Calculated properties

Q: What does r2SCAN give for Ba4ONF2 (No. 10)?
A: The C_abs/V of a small sphere in water (400–700 nm) is 7.1 μm²/μm³ and the C_abs/V of a small sphere in water (700–1350 nm) is 32 μm²/μm³.

Task: estimate the r2SCAN result for MgPd3Al3 (No. 166).
Answer: C_abs/V of a small sphere in water (400–700 nm) 34 μm²/μm³ and C_abs/V of a small sphere in water (700–1350 nm) 2.6 μm²/μm³

Q: What does r2SCAN give for LuScO2 (R-3m)?
A: The C_abs/V of a small sphere in water (400–700 nm) is 37 μm²/μm³ and the C_abs/V of a small sphere in water (700–1350 nm) is 6.5 μm²/μm³.

Q: What does r2SCAN give for Ba3Ag4Au2 (No. 12)?
A: The C_abs/V of a small sphere in water (400–700 nm) is 32 μm²/μm³ and the C_abs/V of a small sphere in water (700–1350 nm) is 8.5 μm²/μm³.

Task: estimate the r2SCAN result for Ti2Pd9Ge (No. 123).
Answer: C_abs/V of a small sphere in water (400–700 nm) 8.9 μm²/μm³ and C_abs/V of a small sphere in water (700–1350 nm) 2.5 μm²/μm³

Q: What does r2SCAN give for HfNb3Al2C2 (No. 156)?
A: The C_abs/V of a small sphere in water (400–700 nm) is 12 μm²/μm³ and the C_abs/V of a small sphere in water (700–1350 nm) is 5.2 μm²/μm³.

Task: estimate the r2SCAN result for TmPd2Si2 (I4/mmm).
Answer: C_abs/V of a small sphere in water (400–700 nm) 27 μm²/μm³ and C_abs/V of a small sphere in water (700–1350 nm) 5.6 μm²/μm³

Task: estimate the r2SCAN result for HfRuP (No. 62).
Answer: C_abs/V of a small sphere in water (400–700 nm) 11 μm²/μm³ and C_abs/V of a small sphere in water (700–1350 nm) 3.1 μm²/μm³

Task: estimate the r2SCAN result for Ba2PtCu (No. 11).
Answer: C_abs/V of a small sphere in water (400–700 nm) 20 μm²/μm³ and C_abs/V of a small sphere in water (700–1350 nm) 8.3 μm²/μm³

Task: estimate the r2SCAN result for Y2PtAs2 (P63mc).
Answer: C_abs/V of a small sphere in water (400–700 nm) 14 μm²/μm³ and C_abs/V of a small sphere in water (700–1350 nm) 3.5 μm²/μm³

Task: estimate the r²SCAN+U result for Ni(O2)F (No. 20).
Answer: C_abs/V of a small sphere in water (400–700 nm) 14 μm²/μm³ and C_abs/V of a small sphere in water (700–1350 nm) 24 μm²/μm³

Task: estimate the r2SCAN result for SrIn2Sn2 (No. 164).
Answer: C_abs/V of a small sphere in water (400–700 nm) 9.2 μm²/μm³ and C_abs/V of a small sphere in water (700–1350 nm) 2.5 μm²/μm³